{"compound": "GdZn2", "space_group": "Imma", "method": "PBE", "volume of the unit cell [Å³]": 247.4, "number of formula units Z": 4, "volume per atom [Å³]": 20.62}
{"compound": "ZrYGe", "space_group": "P4/nmm", "method": "r²SCAN+SOC", "volume of the unit cell [Å³]": 139.3, "number of formula units Z": 2, "volume per atom [Å³]": 23.22}
{"compound": "UCs2Br2Cl4", "space_group": "I4/mmm", "method": "r²SCAN+U", "volume of the unit cell (18 atoms) [Å³]": 652.1, "volume per atom [Å³]": 36.23}
{"compound": "Pd4SrO8", "space_group": "R-3m", "method": "HSE06", "volume of the unit cell (hexagonal axes, 39 atoms) [Å³]": 587.4}
{"compound": "MnZnS2", "space_group": "I-42d", "method": "r2SCAN", "volume of the unit cell (16 atoms) [Å³]": 327.2}
{"compound": "Pb4STe3", "space_group": "C2/m", "method": "r2SCAN", "volume of the unit cell (16 atoms) [Å³]": 521.9, "volume per atom [Å³]": 32.62}
{"compound": "Ir4Co4W", "space_group": "Cm", "method": "r2SCAN", "remark": "doubtful", "volume of the unit cell [Å³]": 235.1, "number of atoms in the cell": 18}
{"compound": "Mg3HgPo4", "space_group": "P-43m", "method": "r²SCAN+rVV10", "volume of the unit cell [Å³]": 294.4, "number of atoms in the cell": 8}
{"compound": "defect chalcopyrite mercury gallium selenide", "method": "r2SCAN", "volume of the unit cell [Å³]": 366.1, "number of atoms in the cell": 14, "volume per atom [Å³]": 26.15}
{"compound": "zinc-blende ZnS", "space_group": "F-43m", "method": "PBE+D4+U", "volume of the unit cell (Z = 4) [Å³]": 151.8}
{"compound": "InAl2", "space_group": "P-3m1", "method": "LDA", "volume of the unit cell [Å³]": 57.24, "number of atoms in the cell": 3, "volume per atom [Å³]": 19.08}
{"compound": "germanium-III", "method": "TPSS", "volume of the unit cell [Å³]": 253.7, "number of atoms in the cell": 12}